DFT results

Ba1 La1 N1 O1 (#29) was studied in HSE06, where its volume of the unit cell equals 377.1 Å³, its number of atoms in the cell equals 16 and its volume per atom equals 23.57 Å³.

Fe1 Mn1 Pd6 (#123) was studied in PBEsol, where its unit-cell volume equals 113.0 Å³ and its number of formula units Z equals 1.